DFT results

Calculations on MnNaO$_{2}$ in P$\bar{1}$, No. 2 with PBEsol+U yield a magnetic moment of 0.00 μB/formula unit.

With r2SCAN+rVV10, we obtain for Cs2CaP2S6 in P21/c a net moment of 0.00 μB/formula unit.

With r2SCAN+rVV10, we obtain for Sn2I3Br in Pmn21 a total magnetic moment of 0.00 μB per formula unit.

With PBEsol+SOC, we obtain for Fe$_{2}$Si in P$\bar{3}$m1, No. 164 (remark: other calculations of this phase find no net moment) a magnetic moment per formula unit of 2.00 μB.

Calculations on Co$_{4}$Ni$_{4}$Pd in Cmcm, No. 63 with r2SCAN meta-GGA yield a total spin moment of 10.81 μB per formula unit.

Calculations on BeTe$_{3}$Zn$_{2}$ in Imm2, No. 44 with HSE06 hybrid DFT yield a net moment per formula unit of 0.00 μB.

Calculations on FeNiPt$_{8}$ in P2/m, No. 10 with rVV10+SOC (remark: another spin order may be lower) yield a total spin moment of 5.02 μB/formula unit.

With r2SCAN meta-GGA, we obtain for FeNiPd in P$\bar{6}$m2, No. 187 (remark: another spin order may be lower) a total magnetic moment per formula unit of 4.03 μB.

Calculations on La2CuSi in Amm2 with r2SCAN meta-GGA yield a net moment of 0.9 μB/formula unit.

With r2SCAN meta-GGA, we obtain for LaYTeO6 in P212121 a magnetic moment of 0.00 μB per formula unit.

With r2SCAN+rVV10, we obtain for Be$_{5}$Na$_{2}$Si$_{5}$Sr$_{4}$ in R3m, No. 160 a total magnetic moment of 0.00 μB per formula unit.

Calculations on CaLi$_{2}$Zn$_{4}$ in I4/mmm, No. 139 with r2SCAN meta-GGA yield a magnetic moment per formula unit of 0.00 μB.

Calculations on CuGaHg$_{2}$S$_{4}$ in I$\bar{4}$2m, No. 121 with r2SCAN meta-GGA yield a magnetic moment of 0.00 μB/formula unit.

With r2SCANh, we obtain for AlCu$_{2}$Mn Heusler alloy in Fm$\bar{3}$m, No. 225 a total spin moment of 3.67 μB/formula unit.

Calculations on Al$_{2}$La$_{2}$O$_{7}$Sr in I4mm, No. 107 with r2SCANh yield a net magnetic moment of 0.00 μB per formula unit.

Calculations on K3Y3AgMg4GaSe3S9 in P1 with r2SCAN meta-GGA yield a net magnetic moment of 0.00 μB/formula unit.

Calculations on Ag$_{2}$Li$_{2}$NaPd in P4/mmm, No. 123 with GGA-PBEsol yield a total spin moment of 0.00 μB/formula unit.

With WC, we obtain for MnNi$_{2}$PtW$_{2}$ in P4mm, No. 99 (remark: not the ground state) a total spin moment per formula unit of 3.06 μB.

Calculations on MnN$_{4}$PZn$_{2}$ in Amm2, No. 38 with r2SCAN-L yield a magnetic moment of 0.00 μB/formula unit.

Calculations on MnGeSe4 in P2/m with TASK (remark: other calculations of this phase find no net moment) yield a magnetic moment of 2.87 μB per formula unit.

Calculations on DyCuPb in P42/mmc with r2SCAN meta-GGA (remark: another spin order may be lower) yield a total spin moment of 5.02 μB/formula unit.

With DFT-LDA, we obtain for Al$_{2}$Mn in P4/mmm, No. 123 (remark: other calculations of this phase find no net moment) a magnetic moment of 0.89 μB per formula unit.

With GGA-PBEsol, we obtain for Fe$_{6}$Ge$_{2}$Ni$_{3}$Si in Imm2, No. 44 (remark: another spin order may be lower) a magnetic moment of 14.08 μB per formula unit.

With GGA-PBE, we obtain for Cu$_{3}$InK$_{2}$S$_{4}$ in P4$_{2}$/mcm, No. 132 a net magnetic moment of 0.00 μB per formula unit.